When Fe3VO6 (space group R3) is calculated with r2SCAN, the magnetic moment per atom is 0.30 μB/atom.
We ran vdW-DF3-opt2 on cubic Cs2SnBr6 and found that its magnetic moment per atom is 0.00 μB/atom.
When Sc2Sb (space group P4/nmm, no. 129) is calculated with PBE, the magnetic moment per atom is 0.11 μB/atom.
We ran r2SCAN on Na2TmScO4 (space group R-3m) (remark: 4f moments left out) and found that its magnetic moment per atom is 0.00 μB/atom.